Calculated properties

[HSE12s+SOC] Y3Ru2Pb (P4/mmm, tetragonal): calculated E_g = 0.0 eV
[HSE06] Rb2U2SnSe6 (C2/m, monoclinic): calculated E_g = 1.9 eV
[r2SCAN] Na3CrNp2N6 (C2/m, monoclinic): calculated E_g = 0.9 eV
[HSE03] Hf2ZnSi, (010)-oriented film, thickness ≈ 9 Å, indices referred to the ordered cell, Hg substituted for the outermost Zn: calculated E_g = 0.0 eV